DFT results

compound  symmetry  method  volume [Å³/atom]
Ge3Sn2SeTe4  #44  PBEsol  27.2
InYTe2  R3m  HSE06  34.5